First-principles data

IrCaF6 [R-3] by r2SCAN+SOC => magneto-crystalline anisotropy energy density K_MCA -9.34 MJ/m³, magneto-crystalline anisotropy energy E_MCA -7.0 meV per magnetic atom, spin-only saturation magnetization μ₀M_s 0.10 T
V6MoCr [Cmmm] by r2SCAN+SOC => magneto-crystalline anisotropy energy density K_MCA 0.095 MJ/m³, magneto-crystalline anisotropy energy E_MCA 0.021 meV per magnetic atom
Ni2PtIn [P4/mmm] by r2SCAN+SOC => magneto-crystalline anisotropy energy density K_MCA 0.98 MJ/m³, magneto-crystalline anisotropy energy E_MCA 0.17 meV per magnetic atom, spin-only saturation magnetization μ₀M_s 0.20 T
MnCoFr2S4 [Fddd] by r2SCAN+SOC => magneto-crystalline anisotropy energy density K_MCA 0.12 MJ/m³, magneto-crystalline anisotropy energy E_MCA 0.092 meV per magnetic atom
AlFeHf2 [P4/mmm] by r2SCAN+SOC => magneto-crystalline anisotropy energy density K_MCA 1.65 MJ/m³, magneto-crystalline anisotropy energy E_MCA 0.71 meV per magnetic atom
TiMn2Si [P4/mmm] by r2SCAN+SOC => magneto-crystalline anisotropy energy density K_MCA 1.58 MJ/m³, magneto-crystalline anisotropy energy E_MCA 0.25 meV per magnetic atom, μ₀H_K 5.4 T, dimensionless magnetic hardness (κ) 1.92, upper limit of the energy product 107 kJ/m³, spin-only saturation magnetization μ₀M_s 0.74 T
Mn2Rb3Cl7 [I4/mmm] by r2SCAN+SOC => magneto-crystalline anisotropy energy density K_MCA 0.0076 MJ/m³, magneto-crystalline anisotropy energy E_MCA 0.0078 meV per magnetic atom
TaV2Au2 [I4/mmm] by r2SCAN+SOC => magneto-crystalline anisotropy energy density K_MCA 1.81 MJ/m³, magneto-crystalline anisotropy energy E_MCA 0.46 meV per magnetic atom
HfTi2V [P4/mmm] by r2SCAN+SOC => magneto-crystalline anisotropy energy density K_MCA 0.33 MJ/m³, magneto-crystalline anisotropy energy E_MCA 0.15 meV per magnetic atom
NH4MnPO4·H2O [Pmn21] by r2SCAN+SOC => magneto-crystalline anisotropy energy density K_MCA 0.027 MJ/m³, magneto-crystalline anisotropy energy E_MCA 0.021 meV per magnetic atom
PtMn3Nb2 [R-3m] by r2SCAN+SOC => magneto-crystalline anisotropy energy density K_MCA 2.91 MJ/m³, magneto-crystalline anisotropy energy E_MCA 0.56 meV per magnetic atom
NbCoCuAl [F-43m] by r2SCAN+SOC => magneto-crystalline anisotropy energy density K_MCA -0.35 MJ/m³, magneto-crystalline anisotropy energy E_MCA -0.12 meV per magnetic atom